Simulation summary

Q: What does PBEsol, harmonic give for barium lanthanum platinum oxide (BaLa2PtO5) [P4/mbm] (element: Ba)?
A: The ratio of upper to lower edge frequency of the lowest phonon band gap (PBEsol, 1 if no gap) is 1.34, the zero-point vibrational energy calculated with PBEsol is 47.6 meV per atom, the PBEsol vibrational entropy S_vib at 298 K is 253.8 J/(mol K), the average Ba vibrational frequency (PBEsol) is 79 1/cm, the Ba-sublattice mean force constant with the PBEsol functional is 61 N/m and the DFT-PBEsol per-axis ⟨u²⟩^(1/2) of Ba at T = 0 K is 0.0415 Å.

Task: estimate the PBEsol, harmonic result for BaPtAs [P-6m2].
Answer: ratio of upper to lower edge frequency of the lowest phonon band gap (PBEsol, 1 if no gap) 1.61, zero-point vibrational energy calculated with PBEsol 18.9 meV per atom, PBEsol vibrational entropy S_vib at 298 K 139.5 J/(mol K) and constant-volume heat capacity at 298 K (PBEsol, harmonic approximation) 72.9 J/(mol K)

In the lab, CoAl2O4 (Fd-3m) shows a standard entropy of 99.6 J/(mol K) (cubic, 298 K) and a heat capacity of 132.23 J/(mol K) (298 K).
Task: estimate the PBEsol, harmonic result for CoAl2O4 (cobalt(II) aluminate) [Fd-3m].
Answer: ratio of upper to lower edge frequency of the lowest phonon band gap (PBEsol, 1 if no gap) 1, zero-point vibrational energy calculated with PBEsol 81.0 meV per atom, PBEsol vibrational entropy S_vib at 298 K 94.5 J/(mol K) and constant-volume heat capacity at 298 K (PBEsol, harmonic approximation) 120.4 J/(mol K)

Task: estimate the PBEsol, harmonic result for rock salt yttrium monobismuthide (YBi).
Answer: ratio of upper to lower edge frequency of the lowest phonon band gap (PBEsol, 1 if no gap) 1.15, zero-point vibrational energy calculated with PBEsol 19.7 meV per atom, PBEsol vibrational entropy S_vib at 298 K 88.4 J/(mol K) and constant-volume heat capacity at 298 K (PBEsol, harmonic approximation) 48.6 J/(mol K)

Task: estimate the PBEsol, harmonic result for Lu3O4Cl [Cm].
Answer: ratio of upper to lower edge frequency of the lowest phonon band gap (PBEsol, 1 if no gap) 1.16, zero-point vibrational energy calculated with PBEsol 52.8 meV per atom, PBEsol vibrational entropy S_vib at 298 K 196.8 J/(mol K) and constant-volume heat capacity at 298 K (PBEsol, harmonic approximation) 166.4 J/(mol K)

Task: estimate the PBEsol, harmonic result for MgGa [Pm-3m].
Answer: ratio of upper to lower edge frequency of the lowest phonon band gap (PBEsol, 1 if no gap) 1.39, zero-point vibrational energy calculated with PBEsol 26.4 meV per atom and PBEsol vibrational entropy S_vib at 298 K 78.4 J/(mol K)

Task: estimate the PBEsol, harmonic result for AgBiTe2 (silver bismuth ditelluride) [Fd-3m] (element: Ag).
Answer: ratio of upper to lower edge frequency of the lowest phonon band gap (PBEsol, 1 if no gap) 1, zero-point vibrational energy calculated with PBEsol 14.3 meV per atom, PBEsol vibrational entropy S_vib at 298 K 207.6 J/(mol K), average Ag vibrational frequency (PBEsol) 73 1/cm, Ag-sublattice mean force constant with the PBEsol functional 37 N/m and DFT-PBEsol per-axis ⟨u²⟩^(1/2) of Ag at T = 0 K 0.0497 Å

Experimentally, TaN (phase not stated) has a standard entropy of 41.8 J/(mol K) (single crystal, 298 K).
Task: estimate the PBEsol, harmonic result for TaN (tantalum(III) nitride) [P-62m].
Answer: ratio of upper to lower edge frequency of the lowest phonon band gap (PBEsol, 1 if no gap) 2.17, zero-point vibrational energy calculated with PBEsol 74.5 meV per atom and PBEsol vibrational entropy S_vib at 298 K 36.0 J/(mol K)

Task: estimate the PBEsol, harmonic result for LiN3 (lithium azide) [C2/m].
Answer: ratio of upper to lower edge frequency of the lowest phonon band gap (PBEsol, 1 if no gap) 4.24, zero-point vibrational energy calculated with PBEsol 87.5 meV per atom, PBEsol vibrational entropy S_vib at 298 K 82.0 J/(mol K) and constant-volume heat capacity at 298 K (PBEsol, harmonic approximation) 75.6 J/(mol K)

Q: What does PBEsol, harmonic give for bismuth gallium oxide (BiGaO3) [Cm]?
A: The ratio of upper to lower edge frequency of the lowest phonon band gap (PBEsol, 1 if no gap) is 1, the zero-point vibrational energy calculated with PBEsol is 57.1 meV per atom and the PBEsol vibrational entropy S_vib at 298 K is 121.5 J/(mol K).

Task: estimate the PBEsol, harmonic result for cubic NbBaO3 (element: O).
Answer: ratio of upper to lower edge frequency of the lowest phonon band gap (PBEsol, 1 if no gap) 1.11, zero-point vibrational energy calculated with PBEsol 57.6 meV per atom, PBEsol vibrational entropy S_vib at 298 K 110.5 J/(mol K), constant-volume heat capacity at 298 K (PBEsol, harmonic approximation) 101.0 J/(mol K), average O vibrational frequency (PBEsol) 400 1/cm and DFT-PBEsol per-axis ⟨u²⟩^(1/2) of O at T = 298 K 0.075 Å

Q: What does PBEsol, harmonic give for sodium barium strontium nitride (Na3BaSrN) [P3m1]?
A: The ratio of upper to lower edge frequency of the lowest phonon band gap (PBEsol, 1 if no gap) is 1.31, the zero-point vibrational energy calculated with PBEsol is 22.1 meV per atom and the PBEsol vibrational entropy S_vib at 298 K is 261.0 J/(mol K).

Q: What does PBEsol, harmonic give for Li2BaZn2 [R-3m] (element: Ba)?
A: The ratio of upper to lower edge frequency of the lowest phonon band gap (PBEsol, 1 if no gap) is 1.18, the zero-point vibrational energy calculated with PBEsol is 32.2 meV per atom, the PBEsol vibrational entropy S_vib at 298 K is 186.5 J/(mol K), the constant-volume heat capacity at 298 K (PBEsol, harmonic approximation) is 115.0 J/(mol K) and the average Ba vibrational frequency (PBEsol) is 59 1/cm.

Task: estimate the PBEsol, harmonic result for ScAlB2O6 [R-3].
Answer: ratio of upper to lower edge frequency of the lowest phonon band gap (PBEsol, 1 if no gap) 1.08, zero-point vibrational energy calculated with PBEsol 104.0 meV per atom, PBEsol vibrational entropy S_vib at 298 K 118 J/(mol K) and constant-volume heat capacity at 298 K (PBEsol, harmonic approximation) 150 J/(mol K)

Task: estimate the PBEsol, harmonic result for NaTlS2 [I4/mcm] (element: Na).
Answer: ratio of upper to lower edge frequency of the lowest phonon band gap (PBEsol, 1 if no gap) 1.08, zero-point vibrational energy calculated with PBEsol 26.4 meV per atom, PBEsol vibrational entropy S_vib at 298 K 162.4 J/(mol K), average Na vibrational frequency (PBEsol) 102 1/cm, Na-sublattice mean force constant with the PBEsol functional 15 N/m and DFT-PBEsol per-axis ⟨u²⟩^(1/2) of Na at T = 0 K 0.0917 Å

Q: What does PBEsol, harmonic give for Na2HfO3 (sodium hafnate) [Immm]?
A: The ratio of upper to lower edge frequency of the lowest phonon band gap (PBEsol, 1 if no gap) is 1, the zero-point vibrational energy calculated with PBEsol is 57.3 meV per atom, the PBEsol vibrational entropy S_vib at 298 K is 126.6 J/(mol K) and the constant-volume heat capacity at 298 K (PBEsol, harmonic approximation) is 122.4 J/(mol K).

Q: What does PBEsol, harmonic give for intermetallic Sr2Sn [Fm-3m]?
A: The ratio of upper to lower edge frequency of the lowest phonon band gap (PBEsol, 1 if no gap) is 1, the zero-point vibrational energy calculated with PBEsol is 16.7 meV per atom, the PBEsol vibrational entropy S_vib at 298 K is 142.2 J/(mol K) and the constant-volume heat capacity at 298 K (PBEsol, harmonic approximation) is 73.5 J/(mol K).

Task: estimate the PBEsol, harmonic result for thorium magnesium germanide (ThMgGe) [I4/mmm].
Answer: ratio of upper to lower edge frequency of the lowest phonon band gap (PBEsol, 1 if no gap) 1.16, zero-point vibrational energy calculated with PBEsol 28.3 meV per atom and PBEsol vibrational entropy S_vib at 298 K 106.8 J/(mol K)

Task: estimate the PBEsol, harmonic result for intermetallic Li8SrSn [R3m] (element: Sr).
Answer: ratio of upper to lower edge frequency of the lowest phonon band gap (PBEsol, 1 if no gap) 1, zero-point vibrational energy calculated with PBEsol 39.4 meV per atom, PBEsol vibrational entropy S_vib at 298 K 305 J/(mol K), constant-volume heat capacity at 298 K (PBEsol, harmonic approximation) 225 J/(mol K), average Sr vibrational frequency (PBEsol) 58 1/cm and DFT-PBEsol per-axis ⟨u²⟩^(1/2) of Sr at T = 298 K 0.202 Å

Q: What does PBEsol, harmonic give for francium molybdenum oxide (FrMo3O8) [P-3m1]?
A: The ratio of upper to lower edge frequency of the lowest phonon band gap (PBEsol, 1 if no gap) is 1.92, the zero-point vibrational energy calculated with PBEsol is 62.9 meV per atom and the PBEsol vibrational entropy S_vib at 298 K is 313 J/(mol K).

Q: What does PBEsol, harmonic give for Li2SnSe3 [P-31m]?
A: The ratio of upper to lower edge frequency of the lowest phonon band gap (PBEsol, 1 if no gap) is 1.07, the zero-point vibrational energy calculated with PBEsol is 29.5 meV per atom, the PBEsol vibrational entropy S_vib at 298 K is 212.4 J/(mol K) and the constant-volume heat capacity at 298 K (PBEsol, harmonic approximation) is 141.6 J/(mol K).

Q: What does PBEsol, harmonic give for Li3UO4 [I4/mmm]?
A: The ratio of upper to lower edge frequency of the lowest phonon band gap (PBEsol, 1 if no gap) is 1, the zero-point vibrational energy calculated with PBEsol is 58.0 meV per atom, the PBEsol vibrational entropy S_vib at 298 K is 168.0 J/(mol K) and the constant-volume heat capacity at 298 K (PBEsol, harmonic approximation) is 162.4 J/(mol K).

Task: estimate the PBEsol, harmonic result for lithium copper cobalt oxide (Li2CuCoO4) [R-3m].
Answer: ratio of upper to lower edge frequency of the lowest phonon band gap (PBEsol, 1 if no gap) 1, zero-point vibrational energy calculated with PBEsol 68.4 meV per atom, PBEsol vibrational entropy S_vib at 298 K 124.8 J/(mol K) and constant-volume heat capacity at 298 K (PBEsol, harmonic approximation) 152.8 J/(mol K)

Q: What does PBEsol, harmonic give for HfB12 [Fm-3m]?
A: The ratio of upper to lower edge frequency of the lowest phonon band gap (PBEsol, 1 if no gap) is 1.7, the zero-point vibrational energy calculated with PBEsol is 118.3 meV per atom, the PBEsol vibrational entropy S_vib at 298 K is 130 J/(mol K) and the constant-volume heat capacity at 298 K (PBEsol, harmonic approximation) is 165 J/(mol K).